Calculated properties

With r2SCAN with HSE06 band edges, we obtain for a substitutional Pr impurity at the Mg site in MgBeSn2P4 (#82) (defect formation energy minimized over growth conditions) a formation energy with Fermi level in mid gap of 2.29 eV.
With HSE06 + SOC, we obtain for electrons in the conduction band of strontium magnesium tungstate (Sr2MgWO6) (#87) a Seebeck coefficient at 300 K (doping 1e+18 per cm³) of -680 μV/K, a Seebeck coefficient at 300 K (doping 1e+19 per cm³) of -482 μV/K, a Seebeck coefficient at 300 K (doping 1e+20 per cm³) of -288 μV/K and a Seebeck coefficient at 300 K (doping 1e+21 per cm³) of -119 μV/K.
With DFT (PBEsol), we obtain for Ti2InC (#194) (uniaxial strain ∥ [0001]: -1.5%) a lowest optical phonon at the zone centre (negative if imaginary) of 70.66 cm⁻¹.
Calculations on Ni2RhPt9 (P4/mmm) with r2SCAN meta-GGA yield a log moment slope with log volume of 1.98 and a hydrostatic bulk modulus of 254 GPa.
With r2SCAN+rVV10, we obtain for R-3m RbHoSe2(10-14) on top of R-3m RbLuSe2(10-14) a work of separation of 0.931 J/m², a shortest distance across of 2.83 Å and an interface dipole of -0.0189 eV.
Calculations on K2Li2SnTe4 (Fmm2) with r2SCAN meta-GGA yield a mean electron effective mass of 0.48 electron masses.
With r2SCAN+rVV10 with HSE06 band edges, we obtain for a substitutional Ho impurity at the Cu site in Cu2MgSiTe4 (#121) (remark: further charges may be stable; 4f levels left out) a transition level above valence band (+2/+1) of 0.69 eV, a transition level below conduction band (+2/+1) of 0.88 eV, a transition level above valence band (+1/0) of 0.87 eV and a transition level below conduction band (+1/0) of 0.69 eV.
With r2SCAN+rVV10 and r2SCAN, we obtain for PSe (#14) a strongest infrared line of 322 cm-1, a strongest infrared line's intensity of 56.7 km/mol, a total infrared intensity of 178 km/mol and a highest polar longitudinal frequency of 446 cm-1.
With r2SCAN+rVV10 with HSE06 band edges, we obtain for Ba vacancy in BaGe2As2 (P42mc) (site 2a at 0 0 0, in the growth that favours it most) a formation energy with Fermi level in mid gap of 0.30 eV.
With r2SCAN meta-GGA, we obtain for LiEu2 (#139) a nearest neighbours (Li–Eu) of 3.53 Å.
With r2SCAN+rVV10, we obtain for amorphous Hf33La30Al29Si8 oxide (remark: a learned potential made the glass) a harmonic heat capacity (500 K) of 0.431 J/(g K) and a harmonic heat capacity (600 K) of 0.447 J/(g K).
With r2SCAN with HSE06's shift, we obtain for SiB1.667C2.095 glass (mass density 2.629 g cm⁻³) (remark: a learned potential made the glass; this method failed a lab check: refractive index) a refractive index at 633 nm of 2.982.
With r2SCAN + SOC, we obtain for Cu2HgSnTe4 (#121) (remark: The undoped crystal's own electrons and holes change the coefficient by 10 μV/K or more up to 10²⁰ per cm³ at 300 K, up to 10²⁰ at 600 K and up to 10²⁰ at 900 K, and the second set's often at heavier doping and lower temperature too. Those values, of which some even have their sign reversed, hang on the overlap, and on giving electrons and holes the same relaxation time. r2SCAN can close a real gap. HSE06 gives these bands a gap of 0.19 eV) a undoped conductivity over relaxation time (300 K) of 8.3 ×10¹⁸ per Ω m s, a undoped conductivity over relaxation time (600 K) of 10 ×10¹⁸ per Ω m s and a undoped conductivity over relaxation time (900 K) of 13 ×10¹⁸ per Ω m s.
Calculations on Ag7SnTe6 (R3) with r2SCAN+rVV10 yield a nearest neighbours (Ag–Te) of 2.80 Å, a nearest neighbours (Ag–Ag) of 2.83 Å and a nearest neighbours (Sn–Te) of 3.02 Å.
Calculations on Gd2MoO3(SeO3)3 (#2) with r2SCAN meta-GGA yield an energy above hull of 0.0 meV/atom, a cohesive energy of 5.11 eV/atom and a density of 5.73 g/cm³.
With an estimate of Ce³⁺'s light (r2SCAN+U ΔSCF and a learned potential's force constants, scaled to measurement), we obtain for α-calcium metasilicate (#15) an estimated energy of Ce³⁺'s 5d-4f emission of 3.42 eV.